Ag2F8Sb [C2/m, No. 12]
functional: r2SCAN+rVV10
net magnetic moment μ: 0.09 Bohr magnetons per atom

Ga4O7Sn [Pmn2_1, No. 31], electrons
functional: r2SCAN + SOC
S (300 K, doping 1e+18 cm⁻³): -466 μV K⁻¹
S (300 K, doping 1e+19 cm⁻³): -272 μV K⁻¹
S (300 K, doping 1e+20 cm⁻³): -102 μV K⁻¹
S (300 K, doping 1e+21 cm⁻³): -26 μV K⁻¹

GdV0.375Al0.625O3 [Pnma, No. 62], random alloy
functional: r2SCAN+U
ΔH_mix: 10.7 meV/atom
regular-solution interaction parameter: 0.229 eV per shared site
net magnetic spin moment μ_spin: 1.25 Bohr magnetons per atom
volumetric mass density: 7.40 g/cc
relative volume of mixing ΔV_mix/V_Vegard: 0.2 %

Mg2Ag2Au5 [P-1]
functional: r²SCAN
Ag-4d N(EF) per eV per Ag atom: 0.034
Au-5d N(EF) per eV per Au atom: 0.068

As2BaCu4Sb [P4/mmm, No. 123]
functional: r²SCAN
principal EFG component Vzz at the Ba site: -1.96 ×10²¹ V/m²
EFG asymmetry (Ba): 0.00
size of the Ba NMR quadrupolar coupling CQ: 11.2 MHz
highest zero-field quadrupole resonance frequency of the Ba nuclei: 5.59 MHz
principal EFG component Vzz at the Cu site: -3.34 ×10²¹ V/m²
EFG asymmetry (Cu): 0.25

BaIn2Ir [Cmcm, No. 63]
functional: r²SCAN
elastic shear modulus: 26.2 GPa
modulus of elasticity in tension: 67.2 GPa
Poisson ratio: 0.28
volumetric mass density: 8.82 g/cc
modulus of hydrostatic compression: 45.9 GPa
Ranganathan–Ostoja-Starzewski anisotropy index: 1.7

Na2ZnPt2O6 [C2/m], at 300 K
functional: r²SCAN
phonon frequency at which cumulative κ_lat reaches 50% of the total: 70 cm-1
phonon frequency at which cumulative κ_lat reaches 90% of the total: 163 cm-1

Ti(SO4)2·2H2O [P21/c]
functional: r2SCAN+rVV10
electron mass 4° off the c-axis: 4.6 m0
electron m* (∥ b): 14 m0
effective mass of conduction electrons along a direction inclined 4° to the reciprocal lattice vector a*: 39 m0

RbLiY2Se4 [Cmcm]
functional: r2SCAN+rVV10 shifted to the HSE06 gap
theoretical absorption onset relative to the band gap: 0.44 eV
energy at which direct absorption first reaches 10 per micrometre: 3.55 eV
α at 589 nm (direct transitions only): 0.00 per μm
ideal solar cell efficiency for a 0.5 μm thick absorber with direct absorption only: 6.3 %

LaNbO4 (010) [C2/c]/ZnO (11-20) [P6_3mc] heterojunction
functional: r2SCAN+rVV10 with HSE06 band edges
valence band step from ZnO to LaNbO4: -0.718 eV
conduction band step from ZnO to LaNbO4: 2.02 eV

Al2Cu2Pt2ScTi [P-4m2, No. 115]
functional: r²SCAN
spectral extent of optical hyperbolicity: 0.00 eV
avg. Im ε_inter for λ from 800 to 2500 nm: 22

Ti2Ni2Sn [P42/mnm], neutral Sn vacancy, 40-atom cell
functional: optPBE-vdW
near-Fermi-level density of states (DOS, window half-width ≈ 0.4 eV): 0.755 states/eV per atom

GaNV3 [Cmcm, No. 63]
functional: r²SCAN
maximum on-site magnetic moment: 0.52 μ_B
μ_0M_s: 0.00 T
magnitude of the spin polarisation P at the Fermi energy: 0.00 %
E(lowest non-FM order) − E(FM): -4 meV per magnetic atom

HoFeC2 [Amm2], neutral Ho vacancy, Ho-rich
functional: r²SCAN
defect formation enthalpy ΔHf: 4.57 eV

As4CdPb2Zn [I-4, No. 82]
functional: r2SCAN+rVV10
net magnetic moment μ: 0.00 Bohr magnetons per atom

LaTi2Co2 [I4/mmm]
functional: r²SCAN
avg. Im ε_inter for λ from 800 to 2500 nm: 36